First-principles data

Crystal & Symmetry & Functional & Result \\
\hline
tetragonal ZrO2 & - & AM05 & volume of the unit cell 67.04 Å³; number of atoms in the cell 6 \\
TaMo2N3 & C2/m & DFT (r2SCAN) & volume of the unit cell 819.4 Å³; number of formula units Z 12; volume per atom 11.38 Å³ \\
N6 Nb2 Sc3 Zr1 & No. 63 & DFT (PBEsol) & volume of the unit cell (48 atoms) 521.3 Å³ \\
Hf3TiO8 & I-42m & LAK & volume of the unit cell 265.4 Å³; number of atoms in the cell 24 \\